Calculated properties

Calculations on interstitial He in trigonal Sc6Zr2WC8 (scandium zirconium tungsten carbide) (No. 162) with r2SCAN yield a change in total magnetic moment of the cell on adding one He atom of 0.00 μ_B.